r²SCAN run on CsKCoH3 (P3m1) finished: volume of the conventional unit cell = 2061 Å³, number of atoms in the cell = 78